monoclinic Rb4SbBr (C2/c) / r2SCAN+rVV10 / energy above hull 66 meV/atom / cohesive energy 2.21 eV/atom / density 2.84 g/cm³ / formation energy with spin-orbit coupling -0.940 eV/atom